Computed values

1. Eu$_2$Zn$_2$GeSn (space group P-6m2): PBEsol cell volume V 136.1 Å³, number of formula units Z 1, volume per atom 22.68 Å³
2. HfTl$_2$Se$_3$ (space group P2$_1$/m): r²SCAN+rVV10 volume of the conventional unit cell (12 atoms) 333.1 Å³
3. WTiInN$_2$ (space group C2/m): r2SCAN unit cell volume (Z = 24) 1594 Å³
4. CuAlSTe (space group Cc): HSE06 cell volume 363.0 Å³, number of atoms in the cell 16
5. ZnPt$_3$MgB (space group P2$_1$3): r2SCAN unit-cell volume 328.3 Å³, number of formula units Z 4, volume per atom 13.68 Å³
6. MoNb$_2$Ti (space group Fm-3m): PBEsol cell volume 263.7 Å³, number of formula units Z 4
7. ScTaSnAs (space group Pmmn): PBEsol unit cell volume (Z = 2) 163.2 Å³
8. ZrSnSiGeO8 (space group Pmmm): PBEsol unit cell volume (Z = 1) 128.7 Å³
9. Y$_2$Cs$_2$S$_3$O (space group Pm): MACE-MPA-0 (machine-learned potential) unit cell volume 218.4 Å³, number of atoms in the cell 8, volume per atom 27.30 Å³
10. Ni2Sn3 (space group P-3m1): PBEsol volume of the conventional unit cell 92.62 Å³, number of formula units Z 1
11. MoTi$_3$Si$_4$ (space group Pmmm): r2SCAN volume of the conventional unit cell (8 atoms) 114.9 Å³
12. HgAg$_2$GeSe$_2$Te$_2$ (space group Ama2): PBEsol (remark: doubtful: it relaxed to a cell whose proportions differ from the given one's by over 8%) unit cell volume 921.3 Å³, number of formula units Z 4
13. V2B2O5 (space group P-1): r²SCAN+U unit cell volume 181.8 Å³, number of atoms in the cell 18
14. Rb2V2Zn5Sb2 (space group Cmcm): PBE unit cell volume 1195 Å³, number of atoms in the cell 44
15. MgZn3Te4 (space group P3m1): PET-OMat-S (machine-learned potential) unit-cell volume (8 atoms) 246.4 Å³
16. Mg4TiNb3N8 (space group R-3m): r2SCAN volume of the conventional unit cell (hexagonal axes) 493.4 Å³, number of atoms in the cell 48, volume per atom 10.28 Å³
17. KCr5Te6Se2 (space group C2/m): r2SCAN cell volume V (28 atoms) 731.1 Å³
18. Pt$_3$Co$_8$ (space group C2/m): r2SCAN volume of the unit cell 268.8 Å³, number of formula units Z 2, volume per atom 12.22 Å³
19. NbSn$_3$Hf$_{12}$O$_{32}$ (space group P1): r2SCAN conventional cell volume 584.2 Å³, number of formula units Z 1
20. Ga$_2$MoTi$_3$ (space group P4/mmm): mBEEF cell volume V 94.00 Å³, number of formula units Z 1, volume per atom 15.67 Å³
21. SnZrMg$_2$O$_6$ (space group P4/mmm): PBE cell volume 134.4 Å³, number of atoms in the cell 10
22. A15 GaMo$_3$: vdW-DF3-opt2 unit cell volume (8 atoms) 120.5 Å³
23. Zn$_2$SnGeBi$_4$ (space group I-4): SevenNet-l3i5 (machine-learned potential) volume of the conventional unit cell 554.1 Å³, number of formula units Z 2
24. Ca$_3$Al$_6$B$_8$O$_{24}$ (space group R32): r2SCAN unit cell volume (hexagonal axes) 1323 Å³, number of atoms in the cell 123, volume per atom 10.76 Å³